Crystal, Space group, Case, Method, Peak τ-scaled power factor σS²/τ at 300 K [×10¹⁰ W/(m K² s)], Peak τ-scaled power factor σS²/τ at 600 K [×10¹⁰ W/(m K² s)], Peak τ-scaled power factor σS²/τ at 900 K [×10¹⁰ W/(m K² s)]
Ag₂Ga₂GeO₆, C2/m, mobile electrons, r2SCAN+SOC, 2.7, 7.5, 14